When CdH₂ in Pbcn is calculated with vdW-DF-C09, the hole mass (harmonic mean over directions) is 0.415 m_e, the shear modulus (Hill average) is 20.57 GPa, the Young's modulus (Hill average) is 55.16 GPa, the Poisson's ratio (Hill average) is 0.341, the longitudinal speed of sound in a polycrystal is 3.892 km/s and the transverse speed of sound in a polycrystal is 1.913 km/s.
We ran r2SCAN+rVV10 on La₆RhCl₁₁ in C2/m and found that its energy above hull is 0.0 meV/atom, its cohesive energy is 5.02 eV/atom and its density is 4.41 g/cm³.